First-principles data

Calculations on BaAg$_2$SiO$_3$Se (space group Cmm2) with HSE06 yield a cell volume V of 585.4 Å³ and a number of atoms in the cell of 32.
With SevenNet-0 (machine-learned potential), we obtain for Zn$_2$SiO$_4$-II a volume of the unit cell of 331.2 Å³ and a number of formula units Z of 4.
With r2SCAN, we obtain for CaGa$_2$Te$_4$ (space group P$\bar{3}$m1) a volume of the conventional unit cell (Z = 1) of 235.8 Å³.
Calculations on CdPbSeTe (space group P3m1) with LDA yield a volume of the conventional unit cell (8 atoms) of 276.4 Å³.
With rev-vdW-DF2, we obtain for Bi$_4$Te$_5$S (space group R$\bar{3}$m) a unit-cell volume (hexagonal axes, 30 atoms) of 999.6 Å³.
With r2SCAN, we obtain for Ag$_4$Cu (space group C2/c) a unit cell volume (Z = 4) of 323.9 Å³ and a volume per atom of 16.20 Å³.
Calculations on Ni2In-type Rb$_2$S (space group P6$_3$/mmc) with LDA yield a unit cell volume (Z = 2) of 177.2 Å³.
Calculations on Ta$_5$Ti$_3$Si$_8$ (space group Cm) with r2SCAN yield a cell volume (32 atoms) of 478.5 Å³ and a volume per atom of 14.95 Å³.